Computed values

* triclinic NiRh7S12 in P1, double counting: fixed, bands: r2scan, kelvin: 600: r2SCAN+DMFT at 600 K with a fixed double counting magnetic-ion character at the poorer band edge in DMFT, set to 0 if gapless or if a wide band determines the gap 0.00 %
* cubic Co6RhPd in Fm-3m, double counting: fixed, bands: r2scan, kelvin: 600: r2SCAN+DMFT at 600 K with a fixed double counting magnetic-ion character at the poorer band edge in DMFT, set to 0 if gapless or if a wide band determines the gap 0.00 %